First-principles data

V4Se4Br3Cl in Cm
functional: r2SCAN+D3(BJ)
cell volume (24 atoms): 542.5 Å³

monoclinic At3 In1 in C2/m, monoclinic
functional: BEEF-vdW
cell volume (Z = 4): 796.4 Å³
volume per atom: 49.78 Å³

trigonal Au2 Cu1 in P3̄m1, trigonal
functional: PET-OMat-S (machine-learned potential)
cell volume: 48.42 Å³
number of formula units Z: 1
volume per atom: 16.14 Å³

Cs2Bi2ZrO6 in R-3
functional: r2SCAN
cell volume (hexagonal axes, Z = 3): 687.7 Å³